Y$_2$NbMnSi$_2$ (P$\bar{4}$m2) / r2SCAN / energy above the convex hull 58 meV/atom / E$_{coh}$ per atom 5.18 eV atom⁻¹ / total DOS at the Fermi energy 0.46 per eV per atom / unrenormalised electronic heat capacity coefficient 6.48 mJ/(mol K²) / ρ 5.27 g/cm³
MnIn(BO3)2 (P-1) / r2SCAN+U / vibrational entropy at 50 K 6 J/(mol K) / vibrational entropy at 100 K 28 J/(mol K) / vibrational entropy at 200 K 87 J/(mol K) / vibrational entropy at 298 K 142 J/(mol K) / vibrational entropy at 600 K 272 J/(mol K) / vibrational entropy at 1000 K 386 J/(mol K)
Tl$_3$UPu$_3$Te$_8$ (R$\bar{3}$m) / r2SCAN+rVV10 / energy above the convex hull 30 meV/atom / E$_{coh}$ per atom 3.96 eV atom⁻¹ / total DOS at the Fermi energy 0.21 per eV per atom / unrenormalised electronic heat capacity coefficient 7.2 mJ/(mol K²) / ρ 7.73 g/cm³ / ΔH$_f$ (incl. SOC) -0.968 eV atom⁻¹
SrLa$_2$SnO$_6$ (R$\bar{3}$) / r2SCAN / molar heat capacity at constant volume at 50 K 45 J/(mol K) / molar heat capacity at constant volume at 100 K 104 J/(mol K) / molar heat capacity at constant volume at 200 K 175 J/(mol K) / molar heat capacity at constant volume at 298 K 208 J/(mol K) / molar heat capacity at constant volume at 600 K 237 J/(mol K) / molar heat capacity at constant volume at 1000 K 245 J/(mol K)
CuAs (P6$_3$/mmc) / r2SCAN / energy above the convex hull 62 meV/atom / E$_{coh}$ per atom 3.33 eV atom⁻¹ / total DOS at the Fermi energy 0.42 per eV per atom / unrenormalised electronic heat capacity coefficient 1.98 mJ/(mol K²) / ρ 7.28 g/cm³
La3MgIr (P-1) / r2SCAN / energy above the convex hull 55 meV/atom / E$_{coh}$ per atom 4.55 eV atom⁻¹ / total DOS at the Fermi energy 0.87 per eV per atom / unrenormalised electronic heat capacity coefficient 10.30 mJ/(mol K²) / ρ 6.72 g/cm³ / ΔH$_f$ (incl. SOC) -0.416 eV atom⁻¹
LuScSi$_2$O$_7$ (C2) / r2SCAN / coefficient of linear expansion at room temperature averaged over the three principal axes 1.932 10⁻⁶/K / macroscopic Grüneisen parameter at room temperature 0.398 / isobaric heat capacity C$_p$ at room temperature 184.5 J/(mol K) / third-law entropy at 298.15 K 174.1 J/(mol K)
amorphous Ca$_{68}$Mg$_{12}$Ti$_{20}$ / r2SCAN (remark: a learned potential made the glass; the alloy has partly unmixed) / S$_{vib}$ at room temperature 4.77 k_B per atom / zero-point vibrational energy 24.6 meV/atom
Zr$_2$VS$_4$Se$_2$ (P3m1), P = 2 GPa / PBEsol+DMFT / electronic heat capacity coefficient 18.378 mJ/(mol K²)
nickel gold nitride (Ni3AuN) (Pmmm) / r2SCAN / energy above the convex hull 94 meV/atom / E$_{coh}$ per atom 4.38 eV atom⁻¹ / total DOS at the Fermi energy 0.58 per eV per atom / unrenormalised electronic heat capacity coefficient 6.85 mJ/(mol K²) / ρ 11.49 g/cm³ / ΔH$_f$ (incl. SOC) 0.043 eV atom⁻¹
AuIn$_2$ with cobalt occupying 1 out of 7 gold sites / r2SCAN / volume change on formation from the elements -0.57 % / formation enthalpy -0.2608 eV/atom / E$_{hull}$ (compound itself excluded from the hull) 0.0067 eV/atom
Ca3P4 (Fdd2) / r2SCAN / vibrational entropy at 50 K 11.2 J/(mol K) / vibrational entropy at 100 K 51.8 J/(mol K) / vibrational entropy at 200 K 133.7 J/(mol K) / vibrational entropy at 298 K 193.9 J/(mol K) / vibrational entropy at 600 K 309.4 J/(mol K) / vibrational entropy at 1000 K 397.6 J/(mol K)
MgTiCuIn (P4mm) / r2SCAN / energy above the convex hull 42 meV/atom / E$_{coh}$ per atom 3.32 eV atom⁻¹ / total DOS at the Fermi energy 0.41 per eV per atom / unrenormalised electronic heat capacity coefficient 3.88 mJ/(mol K²) / ρ 5.90 g/cm³
TiMoN (P31m) / PBEsol+DMFT / electronic heat capacity coefficient 4.026 mJ/(mol K²)
CaTiPd$_6$ (P4/mmm) / r2SCAN / energy above the convex hull 16 meV/atom / E$_{coh}$ per atom 4.52 eV atom⁻¹ / total DOS at the Fermi energy 0.61 per eV per atom / unrenormalised electronic heat capacity coefficient 11.44 mJ/(mol K²) / ρ 9.47 g/cm³
Y$_2$ZrN$_3$ (I4/mmm) / r2SCAN, quasi-harmonic to first order, at constant pressure, with the electrons' part, if any / C$_p$(300 K) from r2SCAN 125.4 J/(mol K)